* hcp Co: B3LYP cell volume V 22.16 Å³, number of atoms in the cell 2
* SrCaAu4Sn4 (P4mm): DFT (PBEsol) volume of the unit cell 241.5 Å³, number of atoms in the cell 10
* NbWCu2Rh2 (Imm2): HSEsol unit cell volume 164.3 Å³, number of formula units Z 2
* rock-salt YAs (Fm-3m): DFT (PBEsol) conventional cell volume (Z = 4) 190.0 Å³
* Sn2SSe3 (Pc): rev-vdW-DF2 volume of the conventional unit cell 305.8 Å³, number of atoms in the cell 12
* Ni2AuGa (P4/mmm): OFR2 unit cell volume 51.00 Å³, number of atoms in the cell 4, volume per atom 12.75 Å³
* K2NiO2 (R-3m): r2SCAN meta-GGA unit cell volume (hexagonal axes, 15 atoms) 360.9 Å³
* Mg3CdF8 (Amm2): DFT (PBEsol) volume of the unit cell 576.0 Å³, number of formula units Z 4, volume per atom 12.00 Å³
* orthorhombic MgSiN2 (Pna21): r2SCAN meta-GGA cell volume V 169.6 Å³, number of atoms in the cell 16, volume per atom 10.60 Å³
* In4NP2As (Cm): r2SCAN meta-GGA volume of the conventional unit cell 375.7 Å³, number of atoms in the cell 16
* YOs2Ge2 (I4/mmm): DFT (PBEsol) unit cell volume 174.3 Å³, number of formula units Z 2
* Nb6NiCu (I4/mmm): r2SCAN meta-GGA unit-cell volume 261.3 Å³, number of atoms in the cell 16
* Ba3In2O6 (I4/mmm): r2SCAN+rVV10 unit cell volume 377.7 Å³, number of atoms in the cell 22
* Tl2Pt(CN)4 (P21/c): r2SCAN meta-GGA unit cell volume 431.0 Å³, number of formula units Z 2, volume per atom 19.59 Å³
* TiAg3Au12 (P4/mmm): r2SCAN meta-GGA volume of the conventional unit cell (16 atoms) 278.2 Å³
* K2TaBiO6 (Amm2): MACE-MPA-0 (machine-learned potential) unit cell volume (Z = 2) 290.0 Å³